Si₀.₈La₀.₂O₁.₉ in contact with Ge by dielectric-dependent PBE0 (remark: a learned potential made the glass; this method failed its lab check) -> theoretical insulator gap 8.169 eV
tetragonal V₂CrCN₂ (No. 139), on the lattice of CrNb2CN2 by optB88-vdW (remark: doubtful) -> net magnetic moment 0.3 μB per atom
Gd7YO12 (I212121) by r2SCAN -> volume 16 Å³ per atom
rhombohedral NpSe₂I₁₂ (No. 166) by r2SCAN+rVV10 -> magnetisation 0.046 T
monoclinic IrSnBr₅ (No. 4), indium on the tin site by the study of a defect (r2SCAN+rVV10, along one configuration coordinate) (remark: relaxed again to a volume 8% smaller than its try's) -> room-temperature width of the acceptor's emission band 0.19 eV
orthorhombic Cu₄Sr₃Si₄ (No. 71) by r2SCAN -> states at the Fermi level per eV per atom of its element (Sr 4d) 0.43, states at the Fermi level per eV per atom of its element (Cu 3d) 0.14, states at the Fermi level per eV per atom of its element (Si 3p) 0.58
rhombohedral Fe₈Ta₃Sc (No. 160) by r2SCAN -> states at the Fermi level per eV per atom of its element (Sc 3d) 0.32, states at the Fermi level per eV per atom of its element (Ta 5d) 1.25, states at the Fermi level per eV per atom of its element (Fe 3d) 0.51
Tl4GeSiS6 (P1) by r2SCAN+rVV10 -> electrons per atom (filled shells, Tl 6s) 1.9, band centre from the valence band top (filled shells, Tl 6s) -4.03 eV, electrons per atom (filled shells, Tl 6p) 0.9, electrons per atom (filled shells, Ge 4s) 1.2, band centre from the valence band top (filled shells, Ge 4s) -10.05 eV, electrons per atom (filled shells, Ge 4p) 2.2
cubic InCuCoZr (No. 216) by r2SCAN -> net magnetic moment 0.0 μB per atom
LaAl₀.₇₅Sc₀.₂₅O₃/K₀.₅Na₀.₅TaO₃ heterojunction, pseudomorphic on LaAl₀.₇₅Sc₀.₂₅O₃(001) by a dielectric-dependent hybrid with spin–orbit coupling -> hole barrier from the first layer into the second 0.173 eV, theoretical first layer's gap 5.934 eV, theoretical second layer's gap 4.096 eV
orthorhombic Te₂SeO₇ (No. 31), nitrogen on the oxygen site, site 4b at 0.16 0.43 0.24 by HSE06 -> transition level above valence band (+3/+2) 1.01 eV, transition level below conduction band (+3/+2) 3.54 eV
monoclinic BiMg₃ClI₂ (No. 6) by LDA+SOC -> formation energy -1.0 eV per atom
rhombohedral Al₈MoZr₃ (No. 160) by r2SCAN -> plasma frequency 2.95 eV, rms Fermi velocity 4.07 ×10⁵ m/s, resistivity times mean free path 24.9 ×10⁻¹⁶ Ω m², lowest plasma frequency 2.91 eV, highest plasma frequency 2.97 eV, resistivity times mean free path along best axis 24.2 ×10⁻¹⁶ Ω m²
cubic WCdRa₂O₆ (No. 225) by r2SCAN -> theoretical least direct gap with spin-orbit coupling 3.66 eV
ZnWF6 (R-3) by r2SCAN+U -> mean phonon frequency (Zn) 186 cm-1, mean phonon frequency (W) 176 cm-1, mean phonon frequency (F) 285 cm-1
Zn2Sn3O8 (C2/m), at 300 K by r2SCAN -> frequency below which heat is carried in 100 nm grains (50%) 80 cm-1, frequency below which heat is carried in 100 nm grains (90%) 197 cm-1
monoclinic Al₂Zn₂Mg₇ (No. 12) by r2SCAN -> interband ε2 (3 eV) 5.4, interband ε2 (5 eV) 1.0
HfN(100)/Th₂N₂Te(101) interface by r2SCAN+rVV10 (remark: this method failed a lab check: work of separation) -> work of separation 0.92 J/m²
rhombohedral OsCuF₆ (No. 148) by r2SCAN -> sizes of spin moments (with spin-orbit coupling, Cu) 0.46 μB, sizes of spin moments (with spin-orbit coupling, Os) 1.16 μB, net spin moment (with spin-orbit coupling) 2.90 μB per formula unit
monoclinic ZrO₂ (No. 14), scandium on the zirconium site by r2SCAN with HSE06 band edges -> emission width at 300 K (electron capture at charge 0) 0.63 eV
rhombohedral NbZrTiN₂ (No. 160) by r2SCAN -> volume 13 Å³ per atom
cubic Zn₃MgS₄ (No. 215) by r2SCAN -> density 3.56 g/cm³, energy above competing phases 19 meV/atom, cohesive energy 3.38 eV/atom
amorphous Y2O3, interstitial C, mean over sites, Fermi level at the valence band's top, against graphite by r2SCAN (remark: the same calculation in HSE06 failed its lab check; a learned potential made the glass) -> formation energy (charge -2) 9.57 eV, formation energy (charge -3) 12.90 eV, formation energy (charge -4) 16.03 eV
orthorhombic ZnIrCa₂ (No. 38) by r2SCAN -> resistivity times mean free path along worst axis 34.7 ×10⁻¹⁶ Ω m²